Calculations on tetragonal RhScLa (space group No. 129) with rSCAN yield a cell volume V of 143.6 Å³ and a number of formula units Z of 2. Calculations on rhombohedral HfUN2 (space group No. 166) with hybrid DFT (HSE06) yield a cell volume V (hexagonal axes) of 155.8 Å³, a number of atoms in the cell of 12 and a volume per atom of 12.98 Å³.